Simulation summary

Calculations on Hf2CoAs2 (space group P63/mmc) with r²SCAN yield a ΔE<sub>hull</sub> of 84 meV/atom, a cohesive energy per atom of 5.51 eV atom⁻¹, an electronic density of states at the Fermi level N(E<sub>F</sub>) of 0.26 per eV per atom, an unrenormalized Sommerfeld coefficient γ<sub>0</sub> of 3.10 mJ/(mol K²), a mass density of 11.11 g/cm3 and an E<sub>form</sub> (SOC) of -0.865 eV atom⁻¹.
With r²SCAN, we obtain for monoclinic Ca<sub>2</sub>BiIrO<sub>6</sub> (space group P2<sub>1</sub>/c) a ΔE<sub>hull</sub> of 75 meV/atom, a cohesive energy per atom of 4.98 eV atom⁻¹, an electronic density of states at the Fermi level N(E<sub>F</sub>) of 0.30 per eV per atom, an unrenormalized Sommerfeld coefficient γ<sub>0</sub> of 7.0 mJ/(mol K²), a mass density of 7.26 g/cm3 and an E<sub>form</sub> (SOC) of -1.887 eV atom⁻¹.
Calculations on orthorhombic La<sub>2</sub>AuZn<sub>3</sub> (space group Fmmm) with r²SCAN yield a ΔE<sub>hull</sub> of 16 meV/atom, a cohesive energy per atom of 3.16 eV atom⁻¹, an electronic density of states at the Fermi level N(E<sub>F</sub>) of 0.76 per eV per atom, an unrenormalized Sommerfeld coefficient γ<sub>0</sub> of 10.68 mJ/(mol K²), a mass density of 8.08 g/cm3 and an E<sub>form</sub> (SOC) of -0.559 eV atom⁻¹.
Calculations on Sc6IrGe2 (space group P-62m) with r²SCAN yield a ΔE<sub>hull</sub> of 53 meV/atom, a cohesive energy per atom of 5.14 eV atom⁻¹, an electronic density of states at the Fermi level N(E<sub>F</sub>) of 0.66 per eV per atom, an unrenormalized Sommerfeld coefficient γ<sub>0</sub> of 14.04 mJ/(mol K²), a mass density of 5.46 g/cm3 and an E<sub>form</sub> (SOC) of -0.800 eV atom⁻¹.
Calculations on orthorhombic NiIrO<sub>4</sub> (space group Cmmm) with r2SCAN+U yield a ΔE<sub>hull</sub> of 0.0 meV/atom, an electronic density of states at the Fermi level N(E<sub>F</sub>) of 0.26 per eV per atom, an unrenormalized Sommerfeld coefficient γ<sub>0</sub> of 3.60 mJ/(mol K²), a mass density of 8.42 g/cm3 and an E<sub>form</sub> (SOC) of -1.025 eV atom⁻¹.
Calculations on orthorhombic Mn<sub>23</sub>B<sub>2</sub>C<sub>4</sub> (space group Imm2) with r²SCAN yield a ΔE<sub>hull</sub> of 78 meV/atom, a cohesive energy per atom of 4.08 eV atom⁻¹, an electronic density of states at the Fermi level N(E<sub>F</sub>) of 0.60 per eV per atom, an unrenormalized Sommerfeld coefficient γ<sub>0</sub> of 41.2 mJ/(mol K²) and a mass density of 7.09 g/cm3.
Calculations on Ba2SnTeS5 (space group Cmc21) with r2SCAN+rVV10 yield a ΔE<sub>hull</sub> of 90 meV/atom, a cohesive energy per atom of 4.12 eV atom⁻¹, an electronic density of states at the Fermi level N(E<sub>F</sub>) of 0.11 per eV per atom, an unrenormalized Sommerfeld coefficient γ<sub>0</sub> of 2.34 mJ/(mol K²), a mass density of 4.51 g/cm3 and an E<sub>form</sub> (SOC) of -1.255 eV atom⁻¹.
Calculations on orthorhombic Gd<sub>2</sub>Mg<sub>3</sub>Ni<sub>2</sub> (space group Cmmm) with r²SCAN yield a ΔE<sub>hull</sub> of 5 meV/atom, a cohesive energy per atom of 3.43 eV atom⁻¹, an electronic density of states at the Fermi level N(E<sub>F</sub>) of 0.56 per eV per atom, an unrenormalized Sommerfeld coefficient γ<sub>0</sub> of 9.31 mJ/(mol K²) and a mass density of 5.50 g/cm3.
Calculations on rhombohedral AmCm<sub>4</sub>O<sub>10</sub> (space group R-3m) with r²SCAN yield a ΔE<sub>hull</sub> of 3 meV/atom, a cohesive energy per atom of 6.11 eV atom⁻¹, an electronic density of states at the Fermi level N(E<sub>F</sub>) of 0.54 per eV per atom, an unrenormalized Sommerfeld coefficient γ<sub>0</sub> of 1.53 ×10⁻⁴ k_B/K per atom, a mass density of 11.64 g/cm3 and a net magnetisation of 29 μB per formula unit.
With r²SCAN, we obtain for Ca2RhGa3 (space group P63/mmc) a ΔE<sub>hull</sub> of 1 meV/atom, a cohesive energy per atom of 3.70 eV atom⁻¹, an electronic density of states at the Fermi level N(E<sub>F</sub>) of 0.40 per eV per atom, an unrenormalized Sommerfeld coefficient γ<sub>0</sub> of 5.70 mJ/(mol K²) and a mass density of 5.72 g/cm3.
Calculations on rhombohedral V<sub>2</sub>SnC (space group R-3m) with r²SCAN yield a ΔE<sub>hull</sub> of 58 meV/atom, a cohesive energy per atom of 5.43 eV atom⁻¹, an electronic density of states at the Fermi level N(E<sub>F</sub>) of 0.61 per eV per atom, an unrenormalized Sommerfeld coefficient γ<sub>0</sub> of 5.76 mJ/(mol K²), a mass density of 7.01 g/cm3 and an E<sub>form</sub> (SOC) of -0.371 eV atom⁻¹.
Calculations on tetragonal Nb<sub>2</sub>Rh<sub>9</sub>Pd (space group P4/mmm) with r²SCAN yield a ΔE<sub>hull</sub> of 31 meV/atom, a cohesive energy per atom of 5.85 eV atom⁻¹, an electronic density of states at the Fermi level N(E<sub>F</sub>) of 0.77 per eV per atom, an unrenormalized Sommerfeld coefficient γ<sub>0</sub> of 21.8 mJ/(mol K²) and a mass density of 11.76 g/cm3.
Calculations on MnRhPdCu (space group Pma2) with r²SCAN yield a ΔE<sub>hull</sub> of 49 meV/atom, a cohesive energy per atom of 4.41 eV atom⁻¹, an electronic density of states at the Fermi level N(E<sub>F</sub>) of 0.71 per eV per atom, an unrenormalized Sommerfeld coefficient γ<sub>0</sub> of 6.72 mJ/(mol K²) and a mass density of 9.99 g/cm3.
With r²SCAN, we obtain for tetragonal Sr<sub>2</sub>Pd<sub>4</sub>CuGa<sub>3</sub> (space group P-4m2) a ΔE<sub>hull</sub> of 46 meV/atom, a cohesive energy per atom of 3.90 eV atom⁻¹, an electronic density of states at the Fermi level N(E<sub>F</sub>) of 0.48 per eV per atom, an unrenormalized Sommerfeld coefficient γ<sub>0</sub> of 11.4 mJ/(mol K²) and a mass density of 7.42 g/cm3.
With r²SCAN, we obtain for Ti2CoNiPt2Al2 (space group P-4m2) a ΔE<sub>hull</sub> of 0.0 meV/atom, a cohesive energy per atom of 5.52 eV atom⁻¹, an electronic density of states at the Fermi level N(E<sub>F</sub>) of 0.45 per eV per atom, an unrenormalized Sommerfeld coefficient γ<sub>0</sub> of 8.40 mJ/(mol K²), a mass density of 9.80 g/cm3 and an E<sub>form</sub> (SOC) of -0.855 eV atom⁻¹.
Calculations on monoclinic NbCoRu (space group C2/m) with r²SCAN yield a ΔE<sub>hull</sub> of 104 meV/atom, a cohesive energy per atom of 5.92 eV atom⁻¹, an electronic density of states at the Fermi level N(E<sub>F</sub>) of 0.69 per eV per atom, an unrenormalized Sommerfeld coefficient γ<sub>0</sub> of 4.86 mJ/(mol K²) and a mass density of 9.98 g/cm3.
Calculations on monoclinic V<sub>3</sub>W<sub>4</sub>Mo<sub>4</sub> (space group C2/m) with r²SCAN yield a ΔE<sub>hull</sub> of 16 meV/atom, a cohesive energy per atom of 6.31 eV atom⁻¹, an electronic density of states at the Fermi level N(E<sub>F</sub>) of 0.44 per eV per atom, an unrenormalized Sommerfeld coefficient γ<sub>0</sub> of 11.3 mJ/(mol K²), a mass density of 12.74 g/cm3 and an E<sub>form</sub> (SOC) of -0.084 eV atom⁻¹.
Calculations on tetragonal Cs<sub>4</sub>Np<sub>3</sub>O<sub>10</sub> (space group I4/mmm) with r²SCAN yield a ΔE<sub>hull</sub> of 65 meV/atom, a cohesive energy per atom of 5.41 eV atom⁻¹, an electronic density of states at the Fermi level N(E<sub>F</sub>) of 0.14 per eV per atom, an unrenormalized Sommerfeld coefficient γ<sub>0</sub> of 5.6 mJ/(mol K²), a mass density of 7.43 g/cm3 and an E<sub>form</sub> (SOC) of -2.844 eV atom⁻¹.
With r²SCAN, we obtain for orthorhombic Sc<sub>2</sub>Mo<sub>4</sub>Si<sub>5</sub> (space group Ibam) a ΔE<sub>hull</sub> of 33 meV/atom, a cohesive energy per atom of 5.56 eV atom⁻¹, an electronic density of states at the Fermi level N(E<sub>F</sub>) of 0.46 per eV per atom, an unrenormalized Sommerfeld coefficient γ<sub>0</sub> of 12.0 mJ/(mol K²) and a mass density of 6.11 g/cm3.
With r²SCAN, we obtain for cubic Fe<sub>7</sub>Rh (space group Im-3m) a ΔE<sub>hull</sub> of 7 meV/atom, a cohesive energy per atom of 4.84 eV atom⁻¹, an electronic density of states at the Fermi level N(E<sub>F</sub>) of 0.75 per eV per atom, an unrenormalized Sommerfeld coefficient γ<sub>0</sub> of 14.16 mJ/(mol K²) and a mass density of 8.43 g/cm3.
Calculations on Y2MgAu3Zn4 (space group P-4m2) with r²SCAN yield a ΔE<sub>hull</sub> of 58 meV/atom, a cohesive energy per atom of 3.16 eV atom⁻¹, an electronic density of states at the Fermi level N(E<sub>F</sub>) of 0.45 per eV per atom, an unrenormalized Sommerfeld coefficient γ<sub>0</sub> of 10.7 mJ/(mol K²), a mass density of 9.08 g/cm3 and an E<sub>form</sub> (SOC) of -0.567 eV atom⁻¹.
Calculations on tetragonal Y<sub>2</sub>ScGe<sub>2</sub> (space group P4/mbm) with r²SCAN yield a ΔE<sub>hull</sub> of 36 meV/atom, a cohesive energy per atom of 4.93 eV atom⁻¹, an electronic density of states at the Fermi level N(E<sub>F</sub>) of 0.61 per eV per atom, an unrenormalized Sommerfeld coefficient γ<sub>0</sub> of 7.20 mJ/(mol K²) and a mass density of 5.33 g/cm3.
With r²SCAN, we obtain for Sc4MgRhCu2 (space group R-3m) a ΔE<sub>hull</sub> of 37 meV/atom, a cohesive energy per atom of 4.26 eV atom⁻¹, an electronic density of states at the Fermi level N(E<sub>F</sub>) of 0.72 per eV per atom, an unrenormalized Sommerfeld coefficient γ<sub>0</sub> of 13.68 mJ/(mol K²) and a mass density of 4.94 g/cm3.
Calculations on monoclinic Y<sub>6</sub>Sn<sub>2</sub>TeSe<sub>3</sub> (space group C2/m) with r2SCAN+rVV10 yield a ΔE<sub>hull</sub> of 31 meV/atom, a cohesive energy per atom of 5.24 eV atom⁻¹, an electronic density of states at the Fermi level N(E<sub>F</sub>) of 0.30 per eV per atom, an unrenormalized Sommerfeld coefficient γ<sub>0</sub> of 8.5 mJ/(mol K²), a mass density of 5.87 g/cm3 and an E<sub>form</sub> (SOC) of -1.607 eV atom⁻¹.
With r2SCAN+rVV10, we obtain for AgPtTe4 (space group C2/m) a ΔE<sub>hull</sub> of 30 meV/atom, a cohesive energy per atom of 3.42 eV atom⁻¹, an electronic density of states at the Fermi level N(E<sub>F</sub>) of 0.44 per eV per atom, an unrenormalized Sommerfeld coefficient γ<sub>0</sub> of 6.24 mJ/(mol K²), a mass density of 8.78 g/cm3 and an E<sub>form</sub> (SOC) of -0.192 eV atom⁻¹.
Calculations on monoclinic VNi<sub>3</sub>Pt<sub>6</sub> (space group P2<sub>1</sub>/m) with r²SCAN yield a ΔE<sub>hull</sub> of 33 meV/atom, a cohesive energy per atom of 5.53 eV atom⁻¹, an electronic density of states at the Fermi level N(E<sub>F</sub>) of 0.84 per eV per atom, an unrenormalized Sommerfeld coefficient γ<sub>0</sub> of 19.8 mJ/(mol K²), a mass density of 16.75 g/cm3 and an E<sub>form</sub> (SOC) of -0.248 eV atom⁻¹.
Calculations on orthorhombic MnCo<sub>2</sub>Sn<sub>3</sub> (space group Cmmm) with r²SCAN yield a ΔE<sub>hull</sub> of 83 meV/atom, a cohesive energy per atom of 3.75 eV atom⁻¹, an electronic density of states at the Fermi level N(E<sub>F</sub>) of 0.32 per eV per atom, an unrenormalized Sommerfeld coefficient γ<sub>0</sub> of 4.50 mJ/(mol K²), a mass density of 8.19 g/cm3 and an E<sub>form</sub> (SOC) of -0.004 eV atom⁻¹.
With r²SCAN, we obtain for Sc5AuGa4 (space group P4/mmm) a ΔE<sub>hull</sub> of 42 meV/atom, a cohesive energy per atom of 4.17 eV atom⁻¹, an electronic density of states at the Fermi level N(E<sub>F</sub>) of 0.51 per eV per atom, an unrenormalized Sommerfeld coefficient γ<sub>0</sub> of 11.9 mJ/(mol K²), a mass density of 6.18 g/cm3 and an E<sub>form</sub> (SOC) of -0.684 eV atom⁻¹.
With r²SCAN, we obtain for hexagonal Sc<sub>3</sub>Ga (space group P6<sub>3</sub>/mmc) a ΔE<sub>hull</sub> of 27 meV/atom, a cohesive energy per atom of 4.11 eV atom⁻¹, an electronic density of states at the Fermi level N(E<sub>F</sub>) of 0.72 per eV per atom, an unrenormalized Sommerfeld coefficient γ<sub>0</sub> of 6.80 mJ/(mol K²) and a mass density of 4.03 g/cm3.
With r²SCAN, we obtain for YV2Fe10 (space group Immm) a ΔE<sub>hull</sub> of 63 meV/atom, a cohesive energy per atom of 4.65 eV atom⁻¹, an electronic density of states at the Fermi level N(E<sub>F</sub>) of 0.53 per eV per atom, an unrenormalized Sommerfeld coefficient γ<sub>0</sub> of 16.1 mJ/(mol K²) and a mass density of 7.12 g/cm3.
Calculations on orthorhombic La<sub>4</sub>Ni<sub>3</sub>Ru (space group Pmm2) with r²SCAN yield a ΔE<sub>hull</sub> of 41 meV/atom, a cohesive energy per atom of 4.75 eV atom⁻¹, an electronic density of states at the Fermi level N(E<sub>F</sub>) of 0.72 per eV per atom, an unrenormalized Sommerfeld coefficient γ<sub>0</sub> of 13.52 mJ/(mol K²) and a mass density of 7.57 g/cm3.
Calculations on tetragonal Y<sub>2</sub>RuPt<sub>3</sub>Ge<sub>4</sub> (space group P-4m2) with r²SCAN yield a ΔE<sub>hull</sub> of 0.0 meV/atom, a cohesive energy per atom of 5.62 eV atom⁻¹, an electronic density of states at the Fermi level N(E<sub>F</sub>) of 0.34 per eV per atom, an unrenormalized Sommerfeld coefficient γ<sub>0</sub> of 8.0 mJ/(mol K²), a mass density of 10.59 g/cm3 and an E<sub>form</sub> (SOC) of -0.901 eV atom⁻¹.